r2SCAN predicts that Mg2Zn4S5Te in Cm has a unit cell volume (Z = 2) of 527.5 Å³.
PBE predicts that Hf3TiSi8 in C222 has a unit cell volume of 378.0 Å³, a number of formula units Z of 2 and a volume per atom of 15.75 Å³.
PBEsol gives CoTa2 in I4/mcm a unit cell volume (Z = 4) of 180.6 Å³.
PBEsol predicts that hexagonal close-packed Ir has a unit cell volume of 28.29 Å³ and a number of atoms in the cell of 2.
LDA gives Zn4MgS5 in I-4 a unit cell volume of 388.1 Å³ and a number of formula units Z of 2.
revPBE predicts that Ir3Fe in Pm-3m (remark: not the ground state) has a unit cell volume (4 atoms) of 56.66 Å³.
LDA gives MnCrTe2 in Pnnm a unit cell volume of 151.4 Å³ and a number of atoms in the cell of 8.
HSE06 predicts that Nb2Pd3Se8 in Pbam has a unit cell volume of 616.5 Å³ and a number of atoms in the cell of 26.
r2SCAN+rVV10 predicts that HoYGeI2 in P3m1 has a unit cell volume of 161.1 Å³ and a number of atoms in the cell of 5.
PBEsol predicts that Mg3Cd3S5Se in P3m1 has a unit cell volume (12 atoms) of 290.7 Å³ and a volume per atom of 24.22 Å³.
r2SCAN gives In2PdNi in C2/m a unit cell volume of 285.1 Å³ and a number of formula units Z of 4.
LDA gives NiPtHf2Si4 in Pm a unit cell volume of 122.7 Å³, a number of atoms in the cell of 8 and a volume per atom of 15.33 Å³.
r2SCAN predicts that Zr6C2N in P-31m has a unit cell volume of 153.5 Å³ and a number of atoms in the cell of 9.
MS2 gives ZrSeS in P3m1 a unit cell volume of 76.83 Å³ and a number of atoms in the cell of 3.
r2SCANh predicts that Pb3BiP3O12 in Cc has a unit cell volume of 1125 Å³ and a number of atoms in the cell of 76.
PBEsol+D3 predicts that Ba2LaBiO6 in C2/m has a unit cell volume (Z = 2) of 336.2 Å³ and a volume per atom of 16.81 Å³.
SevenNet-l3i5 (machine-learned potential) gives Ti2NbO6 in P312 a unit cell volume of 98.41 Å³ and a number of atoms in the cell of 9.
r2SCAN+rVV10 predicts that CrBi2S4 in P-1 has a unit cell volume of 1596 Å³, a number of atoms in the cell of 70 and a volume per atom of 22.80 Å³.
r2SCAN+rVV10 gives Sn2PO5H in P1 a unit cell volume (9 atoms) of 136.0 Å³ and a volume per atom of 15.11 Å³.
r2SCAN gives Cu3SrBa2As3 in R32 a unit cell volume (hexagonal axes, 54 atoms) of 1305 Å³ and a volume per atom of 24.17 Å³.
r2SCAN+D4 predicts that H2S in Pbcm has a unit cell volume of 346.1 Å³, a number of formula units Z of 8 and a volume per atom of 14.42 Å³.
r2SCAN predicts that Ca7Ni2Si in R-3m has a unit cell volume (hexagonal axes) of 988.8 Å³ and a number of formula units Z of 3.
PBEsol gives gamma′-NiFe3N a unit cell volume (Z = 1) of 51.31 Å³.
HSE06+D3 gives InTlSe2 in R3m a unit cell volume (hexagonal axes) of 308.2 Å³ and a number of atoms in the cell of 12.
r2SCAN gives ZrTi2AgN in P4/mmm a unit cell volume of 76.76 Å³ and a number of formula units Z of 1.
r2SCAN+rVV10 predicts that MoMgF8 in P2/c has a unit cell volume of 1028 Å³ and a number of atoms in the cell of 80.
r2SCAN+rVV10 gives TcTlNaBr6 in P-31c a unit cell volume (Z = 2) of 582.3 Å³ and a volume per atom of 32.35 Å³.
r2SCAN predicts that AuPd4Sb in C2/m has a unit cell volume (12 atoms) of 194.9 Å³.
PBEsol predicts that FeLaSi in P4/nmm has a unit cell volume (Z = 2) of 115.1 Å³.
PET-OMAD-S (machine-learned potential) gives ZrHf2GeSi2N8 in C2 a unit cell volume of 333.1 Å³ and a number of formula units Z of 2.
r2SCAN gives L10 NiCu a unit cell volume (Z = 1) of 21.72 Å³.
r2SCAN+rVV10 predicts that AlGaAg2Te4 in I-4 has a unit cell volume of 484.2 Å³ and a number of formula units Z of 2.